DFT results

LDA gives K<sub>2</sub>BaO<sub>2</sub> in P-3m1, #164 a net magnetic moment of 0.00 μB per formula unit. HSE06 predicts that MoGaAl in Cmcm, #63 has a net magnetic moment of 0.00 μB per formula unit.